| Formula | Symmetry | Method | Volume of the unit cell (Z = 1) [Å³] |
|---|---|---|---|
| Ti4TaMo3C6 | P1 | PET-MAD-S 1.6 (machine-learned potential) | 163.2 |